{"formula": "cobalt thiogallate", "sg": "No. 82", "xc": "r2SCAN+rVV10", "net moment [μB/formula unit]": 0.00}
{"formula": "Np2Ni2In", "sg": "P4/mbm", "xc": "PBEsol", "remark": "not the ground state", "net moment [μB/formula unit]": 7.04}
{"formula": "lithium disilicate", "sg": "No. 41", "xc": "r2SCAN", "net moment [μB/formula unit]": 0.00}
{"formula": "CoZn", "sg": "Pm-3m", "xc": "LAK", "remark": "doubtful", "net moment [μB/formula unit]": 1.59}